{"formula": "TiAl28", "sg": "I-43m", "xc": "r2SCAN meta-GGA", "mean Bader basin volume (Ti) [Å³]": 12.6, "mean Bader basin volume (Al) [Å³]": 16.4}
{"formula": "Ti3NbAs5", "sg": "C2/m", "xc": "r²SCAN+rVV10", "density [g/cm³]": 6.35, "energy above competing phases [meV/atom]": 158, "cohesive energy [eV/atom]": 4.87, "states at Fermi level [per eV per atom]": 0.45}
{"formula": "DyPtSi", "sg": "Pnma", "xc": "r2SCAN meta-GGA", "absorption of a small sphere in water (400 to 700 nm) [μm²/μm³]": 18, "absorption of a small sphere in water (700 to 1350 nm) [μm²/μm³]": 7.8}
{"formula": "Ti2MnPd2CoAl2", "sg": "P-4m2", "xc": "PBEsol+DMFT", "largest lasting moment of a d shell in the paramagnet [μB]": 0.424, "largest instantaneous moment of a d shell [μB]": 1.874, "mass enhancement of the quasiparticles": 1.411}
{"formula": "SmHoY2N4", "sg": "P2/m", "xc": "r²SCAN shifted to the HSE06 gap", "remark": "4f levels left out", "calculated onset above band gap [eV]": 0.27, "onset of direct absorption at 10 per μm [eV]": 1.38, "direct absorption at 589 nm [per μm]": 20, "efficiency of an ideal solar cell 0.5 μm thick by direct absorption [%]": 24.6}
{"formula": "Ag4In5", "sg": "C2/m", "xc": "r2SCAN meta-GGA", "width of hyperbolic range [eV]": 0.00, "mean interband ε2 from 800 to 2500 nm": 63}
{"formula": "lithium hexafluoroarsenate (LiAsF6)", "sg": "R-3", "xc": "r2SCAN meta-GGA", "hole mass (in the ab plane) [m_e]": 26, "hole mass (along c) [m_e]": 27}
{"formula": "Cu2MoSe4", "sg": "P-42m", "xc": "r²SCAN+rVV10 shifted to the HSE06 gap", "calculated onset above band gap [eV]": 0.59, "onset of direct absorption at 10 per μm [eV]": 2.37, "direct absorption at 589 nm [per μm]": 4.3, "efficiency of an ideal solar cell 0.5 μm thick by direct absorption [%]": 15.8}
{"formula": "PtNiSb4", "sg": "P2/m", "xc": "r2SCAN meta-GGA", "lattice constant a [Å]": 5.307, "lattice constant b [Å]": 3.973, "lattice constant c [Å]": 6.410, "density [g/cm³]": 9.101, "mean distance to the nearest neighbour [Å]": 2.577, "β of the conventional cell [°]": 90.57}
{"formula": "zinc gallium selenide (ZnGa2Se4)", "sg": "P-42m", "xc": "GGA-PBEsol", "volume [Å³/atom]": 23}
{"formula": "K2BaBe2F8", "sg": "R-3m", "xc": "r2SCAN meta-GGA", "electron mass (in the ab plane) [m_e]": 0.51, "electron mass (along c) [m_e]": 0.78}
{"formula": "BiInTeS2", "sg": "P21/m", "case": "In-site Mg (MgIn), growth conditions giving the lowest defect formation energy", "xc": "r²SCAN+rVV10 with HSE06 band edges", "formation energy with Fermi level at valence band top (charge +1) [eV]": 1.08, "formation energy with Fermi level at valence band top (charge 0) [eV]": 1.20, "formation energy with Fermi level at valence band top (charge -1) [eV]": 1.43}
{"formula": "Ba3SiS5", "sg": "Pnma", "case": "temp. 600 K", "xc": "r²SCAN+rVV10", "median free path (heat carriers) [nm]": 15, "median speed (heat carriers) [km/s]": 2.2, "median lifetime (heat carriers) [ps]": 6.3}
{"formula": "pyrochlore Nd2Pt2O7", "xc": "r2SCAN meta-GGA", "bulk over shear modulus": 2.27, "longitudinal sound speed [km/s]": 5.88, "transverse sound speed [km/s]": 3.10, "mean sound speed [km/s]": 3.46, "Debye temperature [K]": 440, "minimum lattice thermal conductivity [W/(m K)]": 1.2}
{"formula": "C5H9FN2O3", "sg": "P212121", "xc": "r²SCAN+rVV10", "electrons per atom (filled shells, N 2p)": 4.0, "band centre from the valence band top (filled shells, N 2p) [eV]": -5.97, "electrons per atom (filled shells, F 2p)": 5.3, "band centre from the valence band top (filled shells, F 2p) [eV]": -4.82}
{"formula": "HfZr4C4", "sg": "I4/m", "xc": "r2SCAN meta-GGA", "interband ε2 (3 eV)": 10, "interband ε2 (5 eV)": 8.4}